[vdW-DF2] AsSe₂ (C2/m, monoclinic): cell volume V (12 atoms) = 353.7 Å³
[HSE06] BeHgZnSe₃ (Imm2, orthorhombic): unit cell volume (12 atoms) = 273.9 Å³, volume per atom = 22.82 Å³
[PBEsol] NbW₂Si₆ (I4/mmm, tetragonal): unit cell volume = 246.7 Å³, number of atoms in the cell = 18
[r2SCAN] MgHfZn17 (R3m): unit cell volume (hexagonal axes) = 849.3 Å³, number of formula units Z = 3
[PBEsol] Ca₂Ni (Cmcm, orthorhombic): volume of the unit cell = 324.5 Å³, number of formula units Z = 4
[r²SCAN+rVV10] tellurobismuthite (bismuth telluride): volume of the conventional unit cell (hexagonal axes) = 525.9 Å³, number of formula units Z = 3, volume per atom = 35.06 Å³
[optB88-vdW] NaYbS₂ (R-3m, rhombohedral): cell volume V (hexagonal axes) = 265.0 Å³, number of formula units Z = 3, volume per atom = 22.08 Å³
[PBEsol] M'-type lutetium tantalate: unit cell volume (Z = 2) = 141.6 Å³
[PBE] orthorhombic potassium niobate: volume of the unit cell = 134.6 Å³, number of formula units Z = 2
[r²SCAN+rVV10] PbSe3 (Pnma): cell volume (16 atoms) = 455.4 Å³, volume per atom = 28.46 Å³
[r2SCAN] Zn₃Se₆O₁₃ (C2/c, monoclinic): volume of the conventional unit cell = 1307 Å³, number of atoms in the cell = 88
[MACE-MPA-0 (machine-learned potential)] Hg₂ZnSSe₂ (Imm2, orthorhombic): unit-cell volume (12 atoms) = 323.6 Å³, volume per atom = 26.97 Å³
[PBEsol] Ru₄SbAs₃S₄ (P1, triclinic): unit cell volume (Z = 1) = 197.8 Å³
[PET-MAD-S 1.6 (machine-learned potential)] Ba₂In₅Al₃ (P-4m2, tetragonal): unit cell volume = 274.9 Å³, number of atoms in the cell = 10
[r2SCAN] Si2O(BO3)2 (Cm): volume of the unit cell = 369.2 Å³, number of formula units Z = 2
[SevenNet-0 (machine-learned potential)] CrNbS₂O₁₀ (P4, tetragonal): unit cell volume (Z = 1) = 168.1 Å³, volume per atom = 12.01 Å³